Calculations on KBaNpO₄ (space group I4mm, no. 107) with r2SCAN yield a net magnetic moment of 0.29 μB/atom.
With BEEF-vdW, we obtain for GdBiO₄ (space group P2₁/c, no. 14) a net magnetic moment of 1.17 μB/atom.
With r2SCAN+U, we obtain for Lu3U2O10 (space group C2/m) a net magnetic moment of 0.07 μB/atom.
Calculations on Sc₇Ta₂N₇ (space group R3m, no. 160) with r2SCAN (remark: the magnetic order is undecided) yield a net magnetic moment of 0.03 μB/atom.
Calculations on indium monosulfide (space group P4₁2₁2, no. 92) with r2SCAN+rVV10 yield a net magnetic moment of 0.00 μB/atom.
With rev-vdW-DF2+U, we obtain for NiCuC₄N₄ (space group Cmcm, no. 63) a net magnetic moment of 0.10 μB/atom.
Calculations on NaAgAl2(CO3)2(OH)4 (space group C2/m) with r2SCAN yield a net magnetic moment of 0.00 μB/atom.
Calculations on PbCuAs₂O₇ (space group P2₁/c, no. 14) with r2SCAN+U yield a net magnetic moment of 0.00 μB/atom.
With r2SCAN+U, we obtain for CuMgCoO₄ (space group Imma, no. 74) a net magnetic moment of 0.00 μB/atom.
With PBEsol, we obtain for Ca₂IrZnO₆ (space group C2/m, no. 12) a net magnetic moment of 0.27 μB/atom.
Calculations on NaGe2VO6 (space group C2/c) with r2SCAN+U yield a net magnetic moment of 0.00 μB/atom.
With r2SCAN+rVV10, we obtain for Ni₃AgAs₃ (space group C2/m, no. 12) a net magnetic moment of 0.00 μB/atom.